Simulation summary

According to r²SCAN, IrPt2Ga8 (C2/m, No. 12) has an interband ε2 (0.5 eV) of 66, an interband ε2 (0.75 eV) of 51, an interband ε2 (1 eV) of 40, an interband ε2 (1.25 eV) of 31, an interband ε2 (1.5 eV) of 23 and an interband ε2 (2 eV) of 19. At the SevenNet-l3i5 (machine-learned potential) level, KInCl3 (R-3, No. 148) shows a lowest optical phonon at the zone centre (negative if imaginary) of 45.21 cm⁻¹. At the r²SCAN level, Sr2BiRhO6 (C2/m, No. 12) shows a field gradient Vzz (Sr) of -5.27 ×10²¹ V/m², a field gradient's asymmetry (Sr) of 0.61, a quadrupole coupling size (Sr) of 38.9 MHz, a highest NQR line (Sr) of 6.28 MHz, a field gradient Vzz (Bi) of -1.08 ×10²¹ V/m² and a field gradient's asymmetry (Bi) of 0.79. According to r²SCAN, Ca3AgAu6Ge4 (Imm2, No. 44) has a unscreened plasma energy of free electrons of 3.66 eV, a least unscreened plasma energy over polarisations of 2.85 eV, a lowest plasmon of 12.55 eV, a plasmonic quality −ε1/ε2 at 633 nm of 0.08, a sunlight absorbed by an opaque piece of 43 % and a daylight through a 10 nm film of 24 %. According to r²SCAN+rVV10, Ba2RhPtBi4 (Amm2) has a states at the Fermi level of 0.42 per eV per atom. At the r²SCAN with HSE06 band edges level, La_Sr in SrCuSF (P4/nmm, No. 129) (in the growth that favours it most) (remark: further charges may be stable) shows a formation energy with Fermi level in mid gap of 0.94 eV. At the r²SCAN+rVV10 level, Ca6AuSb2 (P-62m, No. 189) shows a daylight through a 10 nm film of 54 %, a width of hyperbolic range of 0.23 eV and a mean interband ε2 from 800 to 2500 nm of 19. According to r²SCAN+rVV10, a (001)-oriented LiBiO2 surface (P4/nmm, No. 129) has a surface energy of 0.21 J/m2.